First-principles data

| Crystal | Space group | Case | Method | EC − ED of interstitial hydrogen (DD-RSH-CAM) [eV] | Acceptor charge transition level (CTL) of the defect above EV in DD-RSH-CAM [eV] | Distance of the deepest charge transition level from the closer band edge, calculated with DD-RSH-CAM [eV] |
|---|---|---|---|---|---|---|
| BiInO2F2 | P2/c | interstitial H | the study of a defect in DD-RSH-CAM (on r2SCAN+rVV10's structures) | 0.45 | 4.45 | 0.45 |